First-principles data

CuAuCrO5 (No. 62) / r2SCAN+U / largest atomic moment: 0.88 μB / magnetisation: 0.00 T / lead of parallel spins over the best other order: -9 meV per magnetic atom
Pt15TcSe16 (Fmmm) / r2SCAN / largest atomic moment: 2.25 μB / magnetisation: 0.00 T / lead of parallel spins over the best other order: -4 meV per magnetic atom
Hf2Ta2VAlC4 (P63/mmc) / r2SCAN / largest atomic moment: 0.65 μB / magnetisation: 0.00 T / size of the spin polarisation at Fermi level: 0.00 % / lead of parallel spins over the best other order: -21 meV per magnetic atom
Fe4W2O9 (C2/c) / r2SCAN+U / largest atomic moment: 3.35 μB / magnetisation: 0.00 T / lead of parallel spins over the best other order: -45.3 meV per magnetic atom